First-principles data

Compound, Space group, System, Method, Result
CaGeO3, P-1, "F dopant on an O site (F_{O}), Wyckoff position 2i (0.36, 0.88, 0.62)", r2SCAN with HSE06 band edges, "no-phonon line energy for hole trapping by the defect in charge state -1 3.24 eV; lattice relaxation energy for hole capture by the -1 charge state 1.70 eV; mean phonon energy ħω for hole capture at q = -1 43 meV; S (Huang–Rhys, lower bound) for h⁺ capture at q = -1 39.2; classical nonradiative hole-trapping barrier (defect charge -1 before capture) 0.35 eV; emission maximum assuming radiative hole capture by a center of charge -1 1.54 eV"
Al2Ca4Si2O11, C2, "Al-on-Ca antisite defect (Al_{Ca}), 4c site (0.24, 0.51, 0.22)", r2SCAN with HSE06 band edges, no-phonon line energy for hole trapping by the defect in charge state 0 5.15 eV; lattice relaxation energy for hole capture by the 0 charge state 1.95 eV; mean phonon energy ħω for hole capture at q = 0 54 meV; classical nonradiative hole-trapping barrier (defect charge 0 before capture) 1.31 eV; emission maximum assuming radiative hole capture by a center of charge 0 3.20 eV; emission FWHM at 300 K for hole capture in charge state 0 0.87 eV